compound, theory, computed direct band gap [eV], computed band gap including spin-orbit coupling [eV], computed smallest direct gap including spin–orbit coupling (SOC) [eV], experiment
pyrochlore Bi2Ti2O7, HSE06 hybrid DFT, 3.90, 3.38, 3.38, "band gap = 2.9 eV (powder), band gap = 2.8 eV (pyrochlore, approximate)"